Li7Pr2C [P4/nmm]
functional: r2SCAN+rVV10
cell volume V: 463.0 Å³
number of formula units Z: 2